Simulation summary

According to r2SCAN, Y6C2N (C2/m) (under biaxial strain of +3% in the (010) plane, other dimensions fixed) has a mean NN distance of 2.483 Å, a shortest bond length from Y to its first coordination sphere of 2.474 Å and a longest Y–neighbour distance in the first coordination sphere of 2.589 Å.
According to optB86b-vdW, Au2ZrAl (P4/mmm) (on the lattice of Au2AgAl) has a calculated energy gap of 0.00 eV.
According to PBEsol, Rb2KRhCl6 (P-3m1) (remark: without LO-TO splitting) has a maximum zone-center phonon frequency (no LO-TO splitting) of 320 1/cm.
At the r2SCAN+rVV10 level, In7AlSb8 (F-43m) shows a mean linear expansion coefficient α at 100 K of 2.7 ×10⁻⁶ K⁻¹, a mean linear expansion coefficient α at 200 K of 4.6 ×10⁻⁶ K⁻¹, a mean linear expansion coefficient α at 300 K of 5.2 ×10⁻⁶ K⁻¹, a mean linear expansion coefficient α at 400 K of 5.3 ×10⁻⁶ K⁻¹, a mean linear expansion coefficient α at 500 K of 5.4 ×10⁻⁶ K⁻¹ and a mean linear expansion coefficient α at 700 K of 5.5 ×10⁻⁶ K⁻¹.
At the r2SCAN+rVV10 level, Li3RaSb2 (C2/m) shows a mean Bader charge on lithium atoms of 0.86 e, a mean Bader charge on radium atoms of 1.31 e and a mean Bader charge on antimony atoms of -1.95 e.
According to r2SCAN, Mg4Zn3Ga4 (P2/m) has an elastic constant C11 of 117 GPa, an elastic constant C12 of 43.4 GPa, an elastic constant C13 of 46.2 GPa, an elastic constant C22 of 53.7 GPa, an elastic constant C23 of 50.8 GPa and an elastic constant C33 of 111 GPa.
According to r2SCAN, SrRhIrP2 (P3221) has an electron density-of-states effective mass of 3.0 m0, an effective conduction band density of states (300 K) of 1.3e+20 per cm³, an energy separation to the next conduction band of 0.01 eV, an effective mass of a hole (m*h) of 0.85 m0, a hole density-of-states effective mass of 2.8 m0 and an effective density of states for holes at T = 300 K of 1.1e+20 per cm³.
At the r2SCAN with spin–orbit coupling level, VOCl3 (Pnma) shows a valence-band spin splitting of 0.00 meV, a valence-band spin-splitting coefficient α of 0.00 eV Å, a conduction-band spin splitting Δc of 0.00 meV and a spin-splitting strength α in the conduction band of 0.00 eV Å.
According to r2SCAN, ScRh7 (Fm-3m) has a formation energy of -0.36 eV/atom.
According to r2SCAN, CoNiPt2 (Cmmm) has an orbital-resolved DOS at EF for Co 3d (eV⁻¹ per Co atom) of 0.67, an orbital-resolved DOS at EF for Ni 3d (eV⁻¹ per Ni atom) of 1.00 and an orbital-resolved DOS at EF for Pt 5d (eV⁻¹ per Pt atom) of 0.40.
At the r2SCAN level, the (001) surface of NiZnAs (P4/nmm) (5.5 Å film) shows a work function φ of 4.72 eV.
At the HSE06 level, CePtSbH (P3m1) shows a calculated energy gap of 0.00 eV.
At the r2SCAN level, Zr6CuGa2 (P-62m) (remark: metallic, and in good metals electrons carry most of the heat) shows a B/G ratio of 2.17, a P-wave velocity VP of 5.13 km s⁻¹, a shear wave velocity of 2.74 km s⁻¹, an average speed of sound of 3.07 km s⁻¹, a θD of 335 K and a minimum lattice thermal conductivity κ_min of 0.80 W m⁻¹ K⁻¹.
At the r2SCAN shifted to the HSE06 gap level, Na2MgThS4 (P2/m) shows a n(0) of 2.21, an optical dielectric constant of 4.87, an index of refraction at 589 nm of 2.31, a long-wavelength birefringence of 0.111, a birefringence at 589 nm of 0.133 and an Abbe's number of 16.
At the r2SCAN+rVV10 level, C10H11N3O5 (P-1) shows a cell volume per atom of 9.0 Å^3/atom.
According to r2SCAN+rVV10, LaPtBi2 (P4/nmm) has a closest Pt–Bi contact distance of 2.81 Å, a closest La–Pt contact distance of 3.26 Å and a Bi–Bi nearest-neighbor distance of 3.33 Å.